First-principles data

LiGaTi2O6 in P4/mmm / PBE / unit-cell volume: 113.8 Å³ / number of atoms in the cell: 10 / volume per atom: 11.38 Å³
Ti5MgSb2O16 in Cmmm / r²SCAN / unit-cell volume (48 atoms): 515.5 Å³ / volume per atom: 10.74 Å³